DFT results

o-HfO2 (No. 29), H(i)-Y(Hf)
functional: DFT (r2SCAN)
metastable acceptor ionization energy (0/-1): 4.72 eV
metastable (-1/-2) charge transition level above the VBM: 1.76 eV

hafnon (HfSiO4), Y(Hf)-Al(Si)
functional: PBE0
metastable acceptor ionization energy (0/-1): 0.82 eV

beta-Ga2O3, C(O)-Al(Ga)
functional: hybrid DFT (HSE06)
metastable (+1/0) charge transition level above the VBM: 2.22 eV
metastable donor ionization energy (+1/0): 1.96 eV